DFT results

MACE-MPA-0 (machine-learned potential) predicts that Sc5SbAs3S in #44 has a shear modulus (Hill average) of 52.54 GPa, a Young's modulus (Hill average) of 128.6 GPa, a highest zone-centre vibration of the computed cell of 282.4 cm⁻¹, an energy of mixing from Sc5As4S and Sc5Sb4S in the Immm structure of 23.42 meV/atom, a Poisson's ratio (Hill average) of 0.224 and a longitudinal speed of sound in a polycrystal of 5.580 km/s.
PET-MAD-S 1.6 (machine-learned potential) gives Hf8CuRuRh2 in I4/mmm a shear modulus (Hill average) of 51.58 GPa, a Young's modulus (Hill average) of 136.7 GPa, an elastic constant C11 of 201.1 GPa, an elastic constant C12 of 93.06 GPa, an elastic constant C13 of 106.2 GPa and an elastic constant C33 of 162.2 GPa.
MACE-MPA-0 (machine-learned potential) gives NbTiGe in P-62m a shear modulus (Hill average) of 96.45 GPa, a Young's modulus (Hill average) of 246.3 GPa, an elastic constant C11 of 296.3 GPa, an elastic constant C12 of 121.0 GPa, an elastic constant C13 of 135.5 GPa and an elastic constant C33 of 278.6 GPa.
DFT-PBEsol predicts that In3AlP4 in #8 has a shear modulus (Hill average) of 34.27 GPa, a Young's modulus (Hill average) of 88.60 GPa, a highest zone-centre vibration of the computed cell of 394.8 cm⁻¹, an energy of mixing from InP and AlP in the P63mc structure of 14.01 meV/atom, a Poisson's ratio (Hill average) of 0.293 and a Vickers hardness (empirical estimate) of 5.175 GPa.
GFN1-xTB (tight binding) gives GaAl3P3N in Pmm2 a shear modulus (Hill average) of 37.09 GPa, a Young's modulus (Hill average) of 95.29 GPa, a Poisson's ratio (Hill average) of 0.285, a Vickers hardness (empirical estimate) of 5.600 GPa, a longitudinal speed of sound in a polycrystal of 6.640 km/s and a transverse speed of sound in a polycrystal of 3.643 km/s.
MACE-MPA-0 (machine-learned potential) predicts that Sn2Ru3Nb2 in #160 has a shear modulus (Hill average) of 79.80 GPa, a Young's modulus (Hill average) of 212.8 GPa, an elastic constant C11 of 336.0 GPa, an elastic constant C12 of 164.3 GPa, an elastic constant C13 of 145.6 GPa and an elastic constant C33 of 335.2 GPa.
PET-OMAD-S (machine-learned potential) predicts that Cu4HfMg in #216 has a shear modulus (Hill average) of 60.54 GPa, a Young's modulus (Hill average) of 155.6 GPa, an elastic constant C11 of 181.2 GPa, an elastic constant C12 of 90.37 GPa, an elastic constant C44 of 73.40 GPa and a Poisson's ratio (Hill average) of 0.285.
DFT-r2SCAN gives Fe7Si in #139 (remark: doubtful) a shear modulus (Hill average) of 71.21 GPa, a Young's modulus (Hill average) of 187.4 GPa, an elastic constant C11 of 307.0 GPa, an elastic constant C12 of 59.84 GPa, an elastic constant C13 of 144.4 GPa and an elastic constant C33 of 213.7 GPa.
SevenNet-0 (machine-learned potential) predicts that Zr2Ta3Nb3O12 in P1 has a shear modulus (Hill average) of 43.17 GPa, a Young's modulus (Hill average) of 115.1 GPa, a highest zone-centre vibration of the computed cell of 632.9 cm⁻¹, an energy of mixing from ZrNb3O6 and ZrTa3O6 in the R-3 structure of -11.00 meV/atom, a Poisson's ratio (Hill average) of 0.333 and a longitudinal speed of sound in a polycrystal of 4.991 km/s.
DFT-PBEsol gives Ba5SSe4 in #71 a shear modulus (Hill average) of 23.39 GPa, a Young's modulus (Hill average) of 59.07 GPa, a Poisson's ratio (Hill average) of 0.263, a longitudinal speed of sound in a polycrystal of 3.824 km/s and a transverse speed of sound in a polycrystal of 2.170 km/s.
MACE-MPA-0 (machine-learned potential) gives Nb2Mo2CN in #156 a shear modulus (Hill average) of 83.15 GPa, a Young's modulus (Hill average) of 226.4 GPa, an elastic constant C11 of 420.2 GPa, an elastic constant C12 of 175.4 GPa, an elastic constant C13 of 206.0 GPa and an elastic constant C33 of 432.2 GPa.
PET-OMAD-S+D3(BJ) (machine-learned potential) gives MgGaAlS3Te in P1 a shear modulus (Hill average) of 20.15 GPa, a Young's modulus (Hill average) of 52.02 GPa, a highest zone-centre vibration of the computed cell of 434.3 cm⁻¹, a Poisson's ratio (Hill average) of 0.291, a longitudinal speed of sound in a polycrystal of 4.386 km/s and a transverse speed of sound in a polycrystal of 2.381 km/s.
MACE-MPA-0 (machine-learned potential) predicts that Zr6TiLa in #187 has a shear modulus (Hill average) of 19.94 GPa, a Young's modulus (Hill average) of 54.87 GPa, an elastic constant C11 of 94.96 GPa, an elastic constant C12 of 70.93 GPa, an elastic constant C13 of 49.47 GPa and an elastic constant C33 of 134.0 GPa.
PET-OMAD-S (machine-learned potential) predicts that Al3BN2P2 in #115 has a shear modulus (Hill average) of 72.86 GPa, a Young's modulus (Hill average) of 187.4 GPa, an elastic constant C11 of 234.4 GPa, an elastic constant C12 of 79.60 GPa, an elastic constant C13 of 115.4 GPa and an elastic constant C33 of 227.4 GPa.
PET-MAD-S 1.6 (machine-learned potential) predicts that ZrTlCsF6 in #149 has a shear modulus (Hill average) of 6.12 GPa, a Young's modulus (Hill average) of 16.26 GPa, an elastic constant C11 of 39.40 GPa, an elastic constant C12 of 28.38 GPa, an elastic constant C13 of 11.27 GPa and an elastic constant C33 of 10.35 GPa.
PET-OMAD-S (machine-learned potential) predicts that AlGaS3 in #161 has a shear modulus (Hill average) of 41.48 GPa, a Young's modulus (Hill average) of 108.8 GPa, an elastic constant C11 of 164.5 GPa, an elastic constant C12 of 72.77 GPa, an elastic constant C13 of 57.11 GPa and an elastic constant C33 of 160.4 GPa.
DFT-PBEsol gives ScNbO4 (scandium orthoniobate) in #12 a shear modulus (Hill average) of 51.54 GPa, a Young's modulus (Hill average) of 140.0 GPa, a Poisson's ratio (Hill average) of 0.359, a longitudinal speed of sound in a polycrystal of 7.543 km/s and a transverse speed of sound in a polycrystal of 3.542 km/s.
SevenNet-l3i5 (machine-learned potential) gives Ni5Pd3 in #65 a shear modulus (Hill average) of 61.47 GPa, a Young's modulus (Hill average) of 165.3 GPa, a Poisson's ratio (Hill average) of 0.345, a longitudinal speed of sound in a polycrystal of 5.113 km/s, a transverse speed of sound in a polycrystal of 2.487 km/s and an elastic Debye temperature of 355.7 K.
SevenNet-l3i5 (machine-learned potential) predicts that Zn4MgSe5 in #82 has a shear modulus (Hill average) of 18.48 GPa, a Young's modulus (Hill average) of 49.76 GPa, an elastic constant C11 of 73.76 GPa, an elastic constant C12 of 40.88 GPa, an elastic constant C13 of 46.75 GPa and an elastic constant C33 of 68.52 GPa.
SevenNet-0 (machine-learned potential) gives Fe2LuBaO5 in #123 a shear modulus (Hill average) of 45.39 GPa, a Young's modulus (Hill average) of 120.3 GPa, an elastic constant C11 of 211.9 GPa, an elastic constant C12 of 143.7 GPa, an elastic constant C13 of 59.24 GPa and an elastic constant C33 of 142.3 GPa.
MACE-MPA-0 (machine-learned potential) predicts that PtLuLiGe in #216 (fixed LiLuNiGe cell) has a shear modulus (Hill average) of 75.83 GPa, a Young's modulus (Hill average) of 203.1 GPa, an elastic constant C11 of 277.5 GPa, an elastic constant C12 of 176.3 GPa, an elastic constant C44 of 99.45 GPa and a Poisson's ratio (Hill average) of 0.339.
DFT-PBEsol predicts that Al2PBi in #122 has a shear modulus (Hill average) of 32.63 GPa, a Young's modulus (Hill average) of 83.29 GPa, an elastic constant C11 of 92.08 GPa, an elastic constant C12 of 45.73 GPa and an elastic constant C13 of 48.39 GPa.
PET-MAD-S 1.6+D3(BJ) (machine-learned potential) gives BSiPN4 in #146 a shear modulus (Hill average) of 92.04 GPa, a Young's modulus (Hill average) of 241.1 GPa, an elastic constant C11 of 450.5 GPa, an elastic constant C12 of 115.1 GPa, an elastic constant C13 of 105.8 GPa and an elastic constant C33 of 360.9 GPa.
DFT-PBEsol predicts that AuLiH2 in #166 has a shear modulus (Hill average) of 27.51 GPa, a Young's modulus (Hill average) of 69.82 GPa, an elastic constant C11 of 83.06 GPa, an elastic constant C12 of 35.45 GPa and an elastic constant C13 of 25.25 GPa.